Simulation summary

We ran DFT-r2SCAN on Mo4C15O4N3Cl8 (Amm2) and found that its energy width ΔE of the transparent range above the lowest plasmon resonance is 0.54 eV, its width of the hyperbolic energy window is 2.31 eV, its C* (CIE L*C*h) is 20, its CIE L* is 64, its a* (+ red, − green) is -4 and its b* (yellowness/blueness) is 19. We ran DFT-r2SCAN on Ti4O3N (Pm-3m) and found that its energy width ΔE of the transparent range above the lowest plasmon resonance is 0.72 eV, its width of the hyperbolic energy window is 0.00 eV, its C* (CIE L*C*h) is 4, its CIE L* is 93, its a* (+ red, − green) is -2 and its b* (yellowness/blueness) is 3. When PdCa9 (Cmcm) is calculated with DFT-r2SCAN, the energy width ΔE of the transparent range above the lowest plasmon resonance is 0.00 eV, the width of the hyperbolic energy window is 0.00 eV, the C* (CIE L*C*h) is 11, the CIE L* is 89, the a* (+ red, − green) is -3 and the b* (yellowness/blueness) is 11. We ran r2SCAN+rVV10 on RbCu4Se3 (P4/mmm) and found that its energy width ΔE of the transparent range above the lowest plasmon resonance is 0.37 eV, its width of the hyperbolic energy window is 0.00 eV, its C* (CIE L*C*h) is 4, its CIE L* is 53, its a* (+ red, − green) is -3 and its b* (yellowness/blueness) is -1.